Calculated properties

crystal	symmetry	case	method	remark	result
Li2MgSbS4	Imma	-	DFT-r2SCAN	-	shortest Sb–S distance 2.59 Å; shortest Mg–S distance 2.60 Å; shortest Li–S distance 2.62 Å
Nb$_{4}$V$_{2}$Mo$_{3}$	No. 164	-	DFT-r2SCAN	-	average volume of niobium atoms by Bader partitioning 16.2 Å³; average volume of vanadium atoms by Bader partitioning 12.5 Å³; average volume of molybdenum atoms by Bader partitioning 18.6 Å³
CuIn$_{3}$	No. 11	-	DFT-r2SCAN	-	3d orbital population per Cu atom (occupied states) 9.7; Cu 3d-band center vs. E$_{F}$ (occupied states) -3.46 eV; 5s orbital population per In atom (occupied states) 1.2; In 5s-band center vs. E$_{F}$ (occupied states) -5.08 eV; 5p orbital population per In atom (occupied states) 1.9; In 5p-band center vs. E$_{F}$ (occupied states) -3.75 eV
amorphous Al72Si18Ca10 oxide	-	-	r²SCAN with HSE06's shift	a learned potential made the glass	calculated optical gap E$_{opt}$ from Tauc extrapolation 5.98 eV; n at 633 nm 1.637
gamma′-NbCo$_{3}$	-	-	DFT-r2SCAN	-	volume per atom 11.9 Å³ per atom
AlB2-type hafnium diboride	No. 191	-	DFT-r2SCAN	-	critical temperature T$_{c}$ (Coulomb pseudopotential μ* = 0.10) 0.00 K; critical temperature T$_{c}$ (Coulomb pseudopotential μ* = 0.16) 0.00 K
51R-carborundum	-	-	DFT-r2SCAN	One structure of this formula that might lie lower, SiC (a second form in space group R3m, with 98 atoms in its primitive cell), went uncalculated, so the energy above the hull may be too low	E_above_hull 0.0 meV per atom
CsUZrTe5	Pmma	+1.5% shear strain between [001] and [010]	DFT-r2SCAN	doubtful	total magnetic moment per atom 0.26 μ_B/atom
BaSr2CaSe4	P2/m	-	PET-MAD-S 1.6+D3(BJ) (machine-learned potential)	-	Hill-averaged shear modulus G$_{H}$ 30.38 GPa; Hill Young's modulus E$_{H}$ 74.73 GPa; ν$_{H}$ 0.230; polycrystalline longitudinal elastic wave velocity v$_{l}$ 4.370 km/s; speed of sound (shear waves, polycrystal) 2.588 km/s; elastic Debye temperature θ$_{D}$ 272.9 K
Sr$_{4}$O$_{3}$F$_{2}$	No. 12	-	PBEsol+D3	-	volume per atom 18.4 Å³ per atom
K$_{4}$OsO$_{4}$	No. 87	recoil-free γ-ray resonance absorption by osmium-189	DFT-r2SCAN	-	Os IS (vs. 189Ir source) -1.89 mm/s
TaNb$_{2}$W$_{3}$Al$_{2}$	No. 5	-	PET-OMAD-S (machine-learned potential)	-	ΔE$_{f}$ -0.10 eV atom⁻¹
ZrTiGe$_{2}$O$_{8}$	No. 82	-	optB88-vdW	doubtful	reciprocal of the direction-averaged inverse hole effective mass 1.585 m_e
Sr$_{3}$AgBiO$_{6}$	No. 167	T = 300 K	DFT-r2SCAN	-	phonon thermal conductivity (κ$_{ph}$) 1.6 W/m·K; isotope-pure lattice thermal conductivity (LTC) 1.6 W/m·K; lattice thermal conductivity at a grain size of 100 nm 1.4 W/m·K; lattice thermal diffusivity 0.70 mm²/s; C$_{V}$ 2.31 MJ/(m³ K); heat-capacity-weighted anharmonic phonon linewidth as a percentage of frequency 5.1
TiTe$_{2}$ (titanium(IV) telluride)	No. 227	-	DFT-PBEsol	-	lowest optical-branch frequency at the BZ center (negative for an imaginary mode) 74.59 cm^-1
AgMg(110) on Hf-ended SrHfO3(010) (orthorhombic perovskite structure)	-	-	r²SCAN+rVV10 with HSE06 band edges	-	E$_{c}$ − E$_{F}$ at the interface 1.73 eV
KPbSeI	No. 160	-	PET-MAD-S 1.6 (machine-learned potential)	-	Hill-averaged shear modulus G$_{H}$ 12.48 GPa; Hill Young's modulus E$_{H}$ 31.87 GPa; elastic tensor component C$_{11}$ 40.08 GPa; elastic tensor component C$_{12}$ 13.96 GPa; elastic tensor component C$_{13}$ 17.28 GPa; elastic tensor component C$_{33}$ 36.62 GPa
FrBaSb	No. 62	-	r²SCAN+rVV10	-	ΔE$_{f}$ -0.99 eV atom⁻¹
Li$_{2}$CdP$_{4}$O$_{12}$	No. 62	-	DFT-r2SCAN	-	average Bader charge of Li 0.92 e; average Bader charge of Cd 1.49 e; average Bader charge of P 3.88 e; average Bader charge of O -1.57 e
BaCaPtAl	No. 160	-	r²SCAN+rVV10	-	electronic DOS at the Fermi energy 0.75 per eV per atom
C$_{2}$BiO$_{3}$	No. 12	(100) biaxial strain, ε = -1.6%	HSE06+D3	-	lowest optical-branch frequency at the BZ center (negative for an imaginary mode) 59.74 cm^-1
MgZn$_{2}$As$_{2}$	No. 164	T = 300 K	DFT-r2SCAN	-	intragranular κ$_{lat}$ along the a axis (grain size 100 nm) 2.2 W/m·K; lattice thermal conductivity along the b axis within a single 100 nm grain 2.2 W/m·K; κ$_{L}$ ∥ c (within one 100 nm grain) 1.4 W/m·K
La$_{2}$Ni$_{4}$AuSb$_{3}$	No. 115	-	DFT-r2SCAN	-	theoretical density 9.03 g/cm³
BaSrCrAmO$_{6}$	No. 15	-	r²SCAN+U	-	VB1–VB2 splitting in the spin channel of the VBM 0.00 eV